Computed values

HSE06 hybrid DFT gives Sr<sub>6</sub>Ga<sub>2</sub>RuO<sub>12</sub> (space group C2/m) a clamped-ion dielectric permittivity ε(∞) of 5.51, an optical refractive index of 2.35, a birefringence magnitude of 0.310, a sub-gap reflectivity R of 0.162 and a clamped-ion polarisability of 40.9 Å³ per formula unit.